DFT results

Compound & Space group & Case & Functional & Remark & Result \\
\hline
Ta4CuIrAl4 & Amm2, #38 & - & PBEsol & - & lowest ω_opt(Γ) (< 0 if imaginary) 86.12 cm-1 \\
Ti5GaAl4 & P4/mmm, #123 & - & PBEsol & - & lowest ω_opt(Γ) (< 0 if imaginary) 79.50 cm-1; basal-plane ρe-ph at room temperature 16.00 μΩ-cm; c-axis electron-phonon resistivity at room temperature 36.24 μΩ-cm; λep 0.403; electronic mean free path at room temperature 5.197 nm \\
chalcopyrite zinc silicon nitride & - & under biaxial strain of +1% in the (110) plane & PET-MAD-S 1.6 (machine-learned potential) & - & lowest ω_opt(Γ) (< 0 if imaginary) 183.4 cm-1 \\
TaNbAgNi & P4mm, #99 & - & PBEsol & - & lowest ω_opt(Γ) (< 0 if imaginary) 103.2 cm-1 \\
CsKIn2O2 & Cm, #8 & - & PBEsol & - & lowest ω_opt(Γ) (< 0 if imaginary) 54.73 cm-1 \\
Ca2CuSi & Fm-3m & - & PBEsol & - & lowest ω_opt(Γ) (< 0 if imaginary) 72.41 cm-1 \\
Mg5TiAl2 & C222 & - & PBEsol & - & lowest ω_opt(Γ) (< 0 if imaginary) 108.0 cm-1 \\
V2CuSi & P4/mmm, #123 & - & HSE06 & - & lowest ω_opt(Γ) (< 0 if imaginary) 182.0 cm-1 \\
Lu2Sc3AgSe8 & R3m, #160 & - & HSE06 & - & lowest ω_opt(Γ) (< 0 if imaginary) 52.73 cm-1 \\
Mg6GeO8 & Fm-3m, #225 & at 6 gigapascals & PBEsol & - & lowest ω_opt(Γ) (< 0 if imaginary) 219.7 cm-1; orientation-averaged phonon thermal conductivity at room temperature 19.44 W/(m·K); orientation-averaged phonon thermal conductivity at room temperature for isotopically pure material 20.16 W/(m·K) \\
ScCo2Sn & Fm-3m, #225 & - & HSE06 & doubtful & lowest ω_opt(Γ) (< 0 if imaginary) 154.5 cm-1 \\
Rb3WO3F3 & R3 & - & HSE06 & - & lowest ω_opt(Γ) (< 0 if imaginary) 54.79 cm-1 \\
CdHgSTe & Pmm2 & +0.8% biaxial strain in the (001) plane & Stillinger-Weber (force field) & - & lowest ω_opt(Γ) (< 0 if imaginary) 43.59 cm-1 \\
LaPd5Al2 & I4/mmm & - & PBEsol & - & lowest ω_opt(Γ) (< 0 if imaginary) 83.12 cm-1 \\
PbGe8Si3 & P3m1, #156 & strained +2.25% in shear between [1-100] and [11-20] & MACE-MPA-0 (machine-learned potential) & - & lowest ω_opt(Γ) (< 0 if imaginary) 33.06 cm-1 \\
TiTaZrAl5 & P4/mmm & - & PET-OMat-S (machine-learned potential) & - & lowest ω_opt(Γ) (< 0 if imaginary) 124.7 cm-1 \\